Computed values

tetragonal Ru1 Si1 Sm1 in P4/nmm by r2SCAN → density of states at the Fermi level 0.72 per eV per atom
orthorhombic Al1 Ba2 Zn3 in Fmmm by r2SCAN → density of states at the Fermi level 0.82 per eV per atom
trigonal Ag3 Mg1 Sc2 in P3̄m1 by r2SCAN → density of states at the Fermi level 0.63 per eV per atom
orthorhombic Al1 Pd5 Zn2 in Pbam by r2SCAN → density of states at the Fermi level 0.25 per eV per atom
monoclinic I12 Li1 Mn5 in C2/m by r²SCAN+U+rVV10 → density of states at the Fermi level 0.44 per eV per atom
rhombohedral Ba1 S2 Y1 in R3m by r²SCAN+rVV10 → density of states at the Fermi level 0.54 per eV per atom
cubic Fe1 Rh7 in Fm3̄m by r2SCAN → density of states at the Fermi level 0.90 per eV per atom
cubic InBi (indium bismuthide) in Fm3̄m by r²SCAN+rVV10 → density of states at the Fermi level 0.61 per eV per atom